First-principles data

crystal; space group; case; theory; result
BeAl4; I4/m; spin-orbit: if heavy; DFT (r2SCAN); "ω_log (r2SCAN, with any SOC correction) 28.9 meV; intrinsic London penetration depth from r²SCAN, with any correction for spin-orbit coupling 20 nm; ξ0 (clean limit, r2SCAN + any SOC correction) 419 nm; relative width of the superconducting gap distribution on the Fermi surface in r2SCAN, with any spin-orbit coupling correction 28 %; λep⟨(ħω)²⟩ in r²SCAN, including any correction for spin–orbit coupling 558 meV²"
Sc4BS3; R-3m; spin-orbit: if heavy; DFT (r2SCAN); "ω_log (r2SCAN, with any SOC correction) 22.7 meV; intrinsic London penetration depth from r²SCAN, with any correction for spin-orbit coupling 81 nm; ξ0 (clean limit, r2SCAN + any SOC correction) 14 nm; relative width of the superconducting gap distribution on the Fermi surface in r2SCAN, with any spin-orbit coupling correction 46 %; λep⟨(ħω)²⟩ in r²SCAN, including any correction for spin–orbit coupling 792 meV²"
Sc₃AlC₄ (scandium aluminum carbide); Cm; spin-orbit: if heavy; DFT (r2SCAN); "ω_log (r2SCAN, with any SOC correction) 28.7 meV; λep⟨(ħω)²⟩ in r²SCAN, including any correction for spin–orbit coupling 697 meV²"